Q: What does r2SCAN, of the electrons alone, at long wavelengths give for magnesium indium selenide (MgIn2Se4) in Imma?
A: The optical anisotropy Δn is 0.004 and the refractive index n is 2.843.

Q: What does r2SCAN, of the electrons alone, at long wavelengths give for NaPt2S3 in R-3m?
A: The optical anisotropy Δn is 1.118 and the refractive index n is 2.973.